{"formula": "orthorhombic NiGd", "sg": "Cmcm", "xc": "optB86b-vdW", "remark": "in its own antiferromagnetic order", "net magnetic moment [μB per formula unit]": 0.00}
{"formula": "ZrTiClF5", "sg": "I4mm", "xc": "PBEsol", "remark": "not the ground state", "magnetic moment [μB/formula unit]": 2.0}
{"formula": "cubic NiTi2", "sg": "Fd-3m", "xc": "r2SCAN", "remark": "the magnetic order is undecided", "total magnetic moment per formula unit [μB]": 0.27}
{"formula": "orthorhombic ReTiB", "sg": "Cmcm", "xc": "r2SCAN", "total magnetic moment per formula unit [μB]": 0.00}
{"formula": "rhombohedral Pd3S2", "sg": "R32", "xc": "r2SCAN", "total spin moment [μB/formula unit]": 0.00}
{"formula": "Ag2CuCo3O6", "sg": "P-3m1", "xc": "r2SCAN+U", "magnetic moment [μB per formula unit]": 0.00}
{"formula": "orthorhombic VLi3Se4", "sg": "Imm2", "xc": "PBEsol", "net moment [μB/formula unit]": 0.49}
{"formula": "cubic Sc4Sb3", "sg": "I-43d", "xc": "r2SCAN+rVV10", "total spin moment [μB per formula unit]": 2.89}
{"formula": "Pt2TeSe", "sg": "R3m", "xc": "r2SCAN+rVV10", "net magnetic moment [μB per formula unit]": 0.00}
{"formula": "orthorhombic LaGe", "sg": "Pnma", "xc": "PBEsol", "magnetic moment per formula unit [μB]": 0.00}
{"formula": "tetragonal MnCuRbTe2", "sg": "I-4m2", "xc": "HSE06", "remark": "other calculations of this phase find no net moment", "net magnetic moment [μB per formula unit]": 5.0}
{"formula": "hexagonal YLiC", "sg": "P-6m2", "xc": "HSE06", "magnetic moment [μB/formula unit]": 0.00}